First-principles data

[DFT-r2SCAN] orthorhombic ZnCoAlO₄ (space group Imma): formation energy from the elements = -2.2 eV/atom
[DFT-r2SCAN] monoclinic Ti₄Nb₅In₂ (space group C2/m): nearest-neighbour Ti–Nb distance = 2.70 Å, nearest-neighbour spacing d(Nb–Nb) = 2.75 Å, nearest-neighbour Ti–In distance = 2.93 Å